## Zn5S3Se2 (space group R3m, #160)
vdW-DF2 results
unit cell volume (hexagonal axes): 679.7 Å³
number of atoms in the cell: 30

## V3ZnC2 (space group P63/mmc, #194)
optB86b-vdW results
volume of the unit cell (12 atoms): 131.2 Å³

## beta-tin Si (space group I41/amd)
r2SCAN+D4 results
unit-cell volume: 60.24 Å³
number of atoms in the cell: 4

## Cu6CoNi (space group P-6m2, #187)
PET-OMat-S (machine-learned potential) results
volume of the unit cell (8 atoms): 92.19 Å³
volume per atom: 11.52 Å³

## Bi2Ta6O19 (space group P63/mcm)
r²SCAN results
cell volume (54 atoms): 693.9 Å³
volume per atom: 12.85 Å³

## Mn2IrCo (space group C2/m, #12)
PBEsol results
remark: not the ground state
volume of the unit cell: 90.80 Å³
number of atoms in the cell: 8

## TiNbRu2 (space group Fm-3m, #225)
SevenNet-0 (machine-learned potential) results
volume of the conventional unit cell (16 atoms): 247.0 Å³

## ScCoIr2B (space group P4/mmm, #123)
r²SCAN results
unit-cell volume: 66.65 Å³
number of atoms in the cell: 5

## Au4Cu (space group I4/mmm, #139)
r²SCAN results
unit cell volume (Z = 2): 163.4 Å³

## Sc2Y (space group I4/mmm, #139)
SCAN+rVV10 results
unit cell volume: 163.7 Å³
number of atoms in the cell: 6

## O3-NaVS2
PET-OMat-S (machine-learned potential) results
remark: not the ground state
cell volume V (hexagonal axes, 12 atoms): 219.4 Å³

## Hf2Au (space group I4/mmm)
PET-OMat-S (machine-learned potential) results
unit-cell volume (6 atoms): 123.3 Å³

## ZrSnS2 (space group R-3m)
r²SCAN results
unit cell volume (hexagonal axes, 12 atoms): 289.0 Å³

## PtAl (space group R-3m, #166)
MACE-MPA-0 (machine-learned potential) results
cell volume V (hexagonal axes, Z = 3): 90.17 Å³

## Zr4InAlC2 (space group P-6m2)
PW91 results
cell volume V: 142.9 Å³
number of formula units Z: 1

## HfVSi4C6 (space group Cm, #8)
PBEsol results
conventional cell volume (24 atoms): 273.1 Å³

## ZrIrCoAl (space group F-43m, #216)
rev-vdW-DF2 results
volume of the unit cell (16 atoms): 240.0 Å³

## PtRh3Al4 (space group Im-3m, #229)
MACE-MPA-0 (machine-learned potential) results
unit cell volume (Z = 2): 220.3 Å³

## Sr2STe (space group P4/mmm, #123)
r²SCAN results
cell volume V (4 atoms): 132.1 Å³

## Sc4PAsBiSb (space group P2/m, #10)
r²SCAN results
unit cell volume (Z = 1): 181.7 Å³

## Cs2Cd3S4 (space group Ccce)
r2SCAN+rVV10 results
cell volume: 1045 Å³
number of formula units Z: 4
volume per atom: 29.03 Å³

## Tl2ZnCl4 (thallium tetrachlorozincate) (space group P21, #4)
PET-OMAD-S (machine-learned potential) results
conventional cell volume: 398.6 Å³
number of formula units Z: 2
volume per atom: 28.47 Å³

## Na2Zn (space group I4/mcm, #140)
PBEsol+D3(BJ) results
volume of the unit cell: 283.4 Å³
number of formula units Z: 4
volume per atom: 23.61 Å³

## L12 Pd3Fe (space group Pm-3m, #221)
MEAM (force field) results
cell volume V (Z = 1): 56.92 Å³